DFT results

crystal; symmetry; theory; remark; result
cubic Gd₂RuGa₆; Fm-3m; r2SCAN meta-GGA; -; "minimum ruthenium–gallium bond distance d_min 2.49 Å; minimum gadolinium–gallium bond distance d_min 3.11 Å"
tetragonal HfNiSi₂; P4/nmm; r2SCAN meta-GGA; -; V/N 14.8 A^3/atom
glassy Se-As-S (25 at.% As and 5 at.% S, balance Se); -; r2SCAN+rVV10; a learned potential made the glass; "mass per unit volume 4.233 g/cm³; elastic modulus 13.266 GPa; CN_avg 2.257; mean bond distance 2.389 Å; formation energy 0.011 eV atom⁻¹"
HfSi2O6; C2/c; r2SCAN meta-GGA; -; bulk elastic modulus 106 GPa